First-principles data

Crystal & Theory & Remark & Result \\
\hline
Fm$\bar{3}$m LaS (100)/Fm$\bar{3}$m PbSe (100) interface & r2SCAN+rVV10 & this method failed a lab check: work of separation & work of separation 1.11 J m⁻² \\
Pm$\bar{3}$n V$_{3}$Sb (100)/P4$_{2}$/mnm MoO$_{2}$ (001) interface & r2SCAN+rVV10 & - & work of separation 3.59 J m⁻²; shortest nearest-neighbor distance across the interface 1.86 Å; work function of V$_{3}$Sb minus that of MoO$_{2}$ -0.645 eV \\
I41md NbAs(101) on R-3 TiNb3O6(10-11) & r2SCAN+rVV10 & this method failed a lab check: work of separation & work of separation 1.70 J m⁻² \\
Ir (111) on a Ti-terminated Ti$_{2}$SnC (0001) (211 MAX structure) substrate & r2SCAN+rVV10 & this method failed its lab check & work of separation 6.21 J m⁻²; work of adhesion W$_{ad}$ (at most 2γ_metal) 5.81 J m⁻²; θ$_{c}$ 0 deg \\
P$\bar{3}$m1 CaI$_{2}$ (0001)/R$\bar{3}$m CdCl$_{2}$ (0001) interface & r2SCAN+rVV10 & - & work of separation 0.149 J m⁻²; shortest nearest-neighbor distance across the interface 3.72 Å; interface dipole potential -0.0135 eV \\